Computed values

SiB4 [Cmc21] by r2SCAN+rVV10 → cell volume per atom 9.4 A^3/atom
α-potassium hydrogen difluoride [I4/mcm, no. 140], S-for-F substitution, at the allowed chemical potentials that minimize its formation energy by r2SCAN with HSE06 band edges (remark: further charges may be stable) → energy of formation for net charge +3 with the electron chemical potential at the VBM -7.30 eV, energy of formation for net charge +2 with the electron chemical potential at the VBM -4.32 eV, energy of formation for net charge 0 with the electron chemical potential at the VBM 2.80 eV, energy of formation for net charge -1 with the electron chemical potential at the VBM 8.06 eV
MgTe0.625Se0.375 [P63mc], random alloy by hybrid DFT (HSE06) → calculated E_gap 3.10 eV
Mn3Sn2 [Pnma], -1.5% biaxial strain in the (001) plane by HSE12 → total magnetic moment per atom 2.54 μB per atom